When mobile electrons in Li$_2$CdSiO$_4$ (Pmn2$_1$, no. 31) is calculated with HSE06 + spin-orbit coupling, the 600 K Seebeck coefficient when doped to 1e+18 carriers per cubic centimeter is -477 uV/K, the 600 K Seebeck coefficient when doped to 1e+19 carriers per cubic centimeter is -282 uV/K and the 600 K Seebeck coefficient when doped to 1e+20 carriers per cubic centimeter is -112 uV/K. We ran r2SCAN + spin-orbit coupling on holes in the valence band of wurtzite-derived Zn$_3$MoN$_4$ and found that its 600 K Seebeck coefficient when doped to 1e+18 carriers per cubic centimeter is 678 uV/K, its 600 K Seebeck coefficient when doped to 1e+19 carriers per cubic centimeter is 480 uV/K, its 600 K Seebeck coefficient when doped to 1e+20 carriers per cubic centimeter is 290 uV/K and its 600 K Seebeck coefficient when doped to 1e+21 carriers per cubic centimeter is 139 uV/K.